At the r²SCAN level, tantalum replacing hafnium (Ta$_\text{Hf}$) in a-Hf$_{16.67}$Si$_{16.67}$O$_{66.67}$ (average over sites, Fermi level at the valence band maximum, μ_Ta from bcc Ta and μ_Hf from hcp Hf) (remark: the same calculation in HSE06 failed its lab check; a learned potential made the glass) shows a formation energy of the defect with charge +1 of -0.35 eV, a formation energy of the defect with charge 0 of 3.36 eV and a formation energy of the defect with charge -1 of 7.57 eV.

According to r²SCAN + SOC, NbCo3Ga2 (P4/mmm) has a magnetocrystalline anisotropy energy per unit volume of 0.31 MJ/m³ and a MCA energy of 0.049 meV per magnetic atom.

At the r²SCAN level, Rb$_{2}$Sr$_{2}$TeO$_{6}$ (C2/m, #12) shows a mean atoms-in-molecules (AIM) charge on Rb of 0.85 e, a mean atoms-in-molecules (AIM) charge on Sr of 1.59 e, a mean atoms-in-molecules (AIM) charge on Te of 3.32 e and a mean atoms-in-molecules (AIM) charge on O of -1.37 e.

According to LDA, C$_{10}$H$_{7}$Sb$_{3}$ (P-1, #2) has a calculated lowest direct bandgap of 1.014 eV.